Simulation summary

compound; space group; functional; result
AlRuLa2O6; Fm-3m, No. 225; MACE-MPA-0 (machine-learned potential); "cell volume V (40 atoms) 474.6 Å³; volume per atom 11.86 Å³"
Pt2ScSi; Cmcm, No. 63; SevenNet-0 (machine-learned potential); "volume of the unit cell 259.4 Å³; number of formula units Z 4; volume per atom 16.21 Å³"
CoFe; P4mm, No. 99; r²SCAN; cell volume V (8 atoms) 91.28 Å³
ZnAg3; Cmmm; revPBE; volume of the unit cell (8 atoms) 142.0 Å³